DFT results

Within GGA-PBEsol, ordered Sc0.5Al0.5N (space group P-4m2, No. 115) (+1.5% biaxial strain parallel to (100), zero out-of-plane strain) is found to have a hole effective mass mh* harmonically averaged over directions of 1.904 m0, a strain energy of 6.541 meV atom⁻¹ and an average in-plane normal stress (+ tensile, − compressive) of 5.737 GPa.

Pb6SeTe5 (space group C2/m, No. 12) ((100) in-plane biaxial strain of +1.2%) was studied in GLLB-SC (remark: doubtful), where its hole effective mass mh* harmonically averaged over directions equals 0.162 m0.

Within r²SCAN, beta-Li3N (space group P63/mmc) is found to have a hole effective mass mh* harmonically averaged over directions of 1.241 m0.

SI2 (space group P42/mnm, No. 136) (in the SeI2 lattice) was studied in LDA, where its hole effective mass mh* harmonically averaged over directions equals 1.297 m0, its Hill shear modulus equals 3.86 GPa, its Young's modulus (Voigt–Reuss–Hill average) equals 9.96 GPa, its C11 equals 7.81 GPa and its C12 equals 6.09 GPa.

Within GGA-PBEsol, HfAlCN (space group P3m1, No. 156) (remark: doubtful: the gap is so narrow that the bands may be inverted) is found to have a hole effective mass mh* harmonically averaged over directions of 0.248 m0.

Within r2SCAN+rVV10, LuInGa2O6 (space group P-3m1, No. 164) is found to have a hole effective mass mh* harmonically averaged over directions of 2.056 m0.

rorisite (CaFCl) (space group P4/nmm, No. 129) (+3% biaxial strain parallel to (001), zero out-of-plane strain) was studied in r²SCAN (remark: doubtful), where its hole effective mass mh* harmonically averaged over directions equals 6.649 m0.

Within r²SCAN, HT-LiCoO2 ((10-10) in-plane biaxial strain of -3%) (remark: doubtful) is found to have a hole effective mass mh* harmonically averaged over directions of 3.772 m0.

Within GGA-PBEsol, La2ScAlO6 (space group C2/m, No. 12) (+3% biaxial strain parallel to (100), zero out-of-plane strain) is found to have a hole effective mass mh* harmonically averaged over directions of 1.579 m0, a strain energy of 27.61 meV atom⁻¹ and an average in-plane normal stress (+ tensile, − compressive) of 11.46 GPa.

Within GGA-PBEsol, YScTa2O8 (space group P2, No. 3) (remark: doubtful) is found to have a hole effective mass mh* harmonically averaged over directions of 2.753 m0.

cubic CsGeBr3 was studied in PBE+D3(BJ)+SOC (remark: doubtful: the gap is so narrow that the bands may be inverted), where its hole effective mass mh* harmonically averaged over directions equals 0.032 m0.

3C-SiC (space group F-43m) was studied in GFN1-xTB (tight binding), where its hole effective mass mh* harmonically averaged over directions equals 0.725 m0. Experiment gives it a hole mass of 0.45 m_e (3C).